- Ni2VGa (Fm-3m): revPBE+D3 unit cell volume (16 atoms) 185.4 Å³
- TiGeO4 (No. 109): HSE cell volume 235.2 Å³, number of atoms in the cell 24
- scandium bismuth sulfide (Sc3Bi2S) (No. 12): SevenNet-l3i5 (machine-learned potential) unit cell volume 286.6 Å³, number of formula units Z 2, volume per atom 23.88 Å³
- tantalum tungsten boride (Ta2WB6) (No. 166): PET-OMat-S (machine-learned potential) unit cell volume (hexagonal axes) 246.1 Å³, number of formula units Z 3